First-principles data

| crystal | space group | method | result |
|---|---|---|---|
| In2GeO | I-42d, #122 | PBEsol | unit cell volume 345.0 Å³; number of formula units Z 4 |
| Ti5VC3N3 | P3m1 | HSE06 | unit cell volume (Z = 1) 113.2 Å³ |
| chalcopyrite-type CuPN2 | - | r2SCAN | unit cell volume 152.6 Å³; number of formula units Z 4 |
| ThTeI2 | Pnma | r2SCAN+D4 | unit cell volume (Z = 4) 670.6 Å³ |
| LaAuAlSi2 | I4mm, #107 | PBEsol | unit cell volume 194.0 Å³; number of atoms in the cell 10 |
| fcc calcium | Fm-3m, #225 | PBE | unit cell volume 168.9 Å³; number of atoms in the cell 4 |
| bcc indium | - | rev-vdW-DF2 | unit cell volume (2 atoms) 54.20 Å³; volume per atom 27.10 Å³ |
| SrAs | Immm, #71 | vdW-DF3-opt2 | unit cell volume 257.8 Å³; number of atoms in the cell 8 |